Computed values

- CsMnSbS₃ (space group Cmcm): r2SCAN+rVV10 shifted to the HSE06 gap calculated E_onset − E_g 0.10 eV, photon energy hν at the 10 per micron onset of direct absorption 1.11 eV, α_dir(589 nm) 1.5 per μm, photovoltaic efficiency limit of a 0.5 μm film from direct optical transitions 26.7 %
- NaLi₂SbCl₈ (space group P1̄): r2SCAN+rVV10 volume per atom 24.9 A^3/atom
- ZnNb₆S₈ (space group P3̄): r²SCAN shortest Nb–S bond length 2.46 Å, shortest Zn–S bond length 3.19 Å
- Cs₂PdAt₆ (space group Fm3̄m): r2SCAN+rVV10 DOS at the Fermi level (SOC included) 0.40 per eV per atom
- orthorhombic zinc tin nitride (space group Pna2₁), temperature: 300: r2SCAN+rVV10 maximum directional lattice thermal conductivity at 300 K from the Boltzmann transport equation with r2SCAN 49.43 W/mK, r2SCAN-BTE orientationally averaged lattice thermal conductivity at 300 K in the isotopically pure limit 56.81 W/mK, four-phonon scattering fraction for heat-carrying modes at 300 K from the Boltzmann transport equation with r2SCAN 5.6 %, phonon mean free path at 50% cumulative lattice thermal conductivity at 300 K (BTE, r2SCAN) 273.4 nm, r2SCAN phonon thermal conductivity in the a direction at 300 K from Boltzmann transport theory 47.23 W/mK, κ_ph(300 K) parallel to b from the Peierls–Boltzmann equation at the r²SCAN level 47.70 W/mK
- Sc₅CoNi₄ (space group P4/mmm): r²SCAN logarithmic volume derivative of the magnetic moment 2.96, bulk modulus (K) 111 GPa
- Ni₃Cu (space group P6̄m2), (101̄1) face, terminated by a half-occupied layer of Ni, with Ni and Ni beneath and, on the other side, terminated by a half-occupied layer of Ni, with Cu beneath: r²SCAN average surface energy of the two slab faces 2.16 J m⁻², mean surface stress (f_xx + f_yy)/2 (tension positive) 1.8 N/m
- ruthenium monohydride (RuH) (space group Fm3̄m): HSE06+D3 density 11.42 g/cm³, energy above the lowest-energy combination of other phases 83 meV/atom
- zirconium-copper metallic glass (67 at.% Zr and 33 at.% Cu): r²SCAN (remark: a learned potential made the glass; this method failed its lab check) κ_tot at 600 K 9.98 W/mK
- Ti₈Co₂Bi (space group C2/m): r²SCAN magnitude of C_Q(Bi) 182 MHz, highest nuclear quadrupole resonance frequency of bismuth 29.7 MHz
- NdNiO2 (space group P4/mmm): r²SCAN Néel temperature excluding 4f moments 312 K, MFA critical temperature neglecting the 4f magnetic moments 422 K, Weiss constant θ without 4f-electron moments -248 K, magnon energy bandwidth 263 meV, highest magnon speed 77 km s⁻¹
- Mn₂Co₂IrPdAl₂ (space group P4̄m2): r²SCAN shear modulus 93.4 GPa, modulus of elasticity in tension 239 GPa, Poisson's ratio 0.28, density 9.32 g/cm³, bulk modulus (K) 180 GPa, A_U 0.91
- La₄NiPt₂ (space group C2/m): r²SCAN ε_1 at 633 nm -0.93, dielectric loss factor ε″ at 633 nm wavelength 16
- LaMg₃(100)/AlInP₂(100) [zincblende (110)] interface: r2SCAN+rVV10 shortest film–substrate distance 2.68 Å, interface dipole -1.40 eV
- elpasolite Cs₂LiLaI₆: HSE06 calculated energy gap 4.14 eV
- Sr3LaMn2W2O12 (space group P21): r2SCAN+U magnitude of the spin contribution to the manganese magnetic moment in the presence of SOC 4.16 μB